Hf2TiIn3 [No. 65] by r2SCAN meta-GGA → incompressibility 102 GPa